Computed values

Calculations on a (110)-cut slab of SnPtSc2 (slab thickness of about 9 Å, indexed in the ordered cell, Sc atoms nearest the surface replaced with Hf) with DFT (r2SCAN) yield a work function of 4.01 eV.
Calculations on a (100)-oriented Ru5VTa2 surface (Pbam) (t_film = 13.3 Å) with BEEF-vdW yield a work function of 4.29 eV.
With DFT (r2SCAN), we obtain for a (211)-oriented V2NbSi surface (P42/mmc) a work function of 3.94 eV.
With DFT (r2SCAN), we obtain for a (201)-oriented SnCa2Ge2 surface (P4/mbm) (Ge-terminated, with Ca beneath) a work function of 3.61 eV.
Calculations on the (111) surface of TcFeAl2 (Fm-3m) with DFT (r2SCAN) yield a work function of 4.29 eV.
Calculations on a (100)-oriented CoRhP surface (P4/nmm) (t_film = 8.7 Å) with hybrid DFT (HSE06) yield a work function of 4.94 eV.
With hybrid DFT (HSE06), we obtain for a (11-20)-oriented Zn6RhY2 surface (P-3m1) (t_film = 5.6 Å) a work function of 4.01 eV.
With DFT (r2SCAN), we obtain for the (100) surface of Y5MgZn4 (P4/mmm) (ending in MgZn2 (out of MgZn4) over 5 Y) a work function of 3.75 eV.
Calculations on a (20-1)-oriented NbTaC surface (C2/m) (Nb-terminated, with C beneath) with DFT (r2SCAN) yield a work function of 4.38 eV.
Calculations on a (100)-oriented Zn4CuRhLa2 surface (Amm2) (Zn-terminated, with Zn and LaRh beneath) with DFT (r2SCAN) yield a work function of 3.71 eV.
With DFT (r2SCAN), we obtain for a (011)-oriented In6PdRhBa2 surface (Immm) (Ba-terminated, with In beneath) a work function of 3.19 eV.
With N12, we obtain for the (001) surface of YbPdZn (Pnma) (3.9 Å film) (remark: doubtful: the k-mesh, or the interpolation on it, may be too coarse) a work function of 2.75 eV.
With HSE12s, we obtain for the (110) surface of Sc4Ni2GaGe4 (C2/m) (11.4 Å film) a work function of 3.37 eV.
Calculations on the (010) surface of NdNiGe3 (Cmmm) (ending in 2 Ge over Ni) with DFT (r2SCAN) yield a work function of 5.21 eV.
Calculations on a (001)-oriented AlPtLa surface (Pnma) (t_film = 7.8 Å) with hybrid DFT (HSE06) yield a work function of 2.66 eV.
With DFT (r2SCAN), we obtain for a (20-1)-oriented IrCo2 surface (Cm) (terminated by 3 Co, with CoIr2 beneath) a work function of 4.71 eV.